crystal; space group; case; method; highest power factor over relaxation time (300 K) [×10¹⁰ W/(m K² s)]; highest power factor over relaxation time (600 K) [×10¹⁰ W/(m K² s)]; highest power factor over relaxation time (900 K) [×10¹⁰ W/(m K² s)]
LuGaO3; #194; p-type carriers; r²SCAN + spin-orbit coupling; 8.9; 19; 28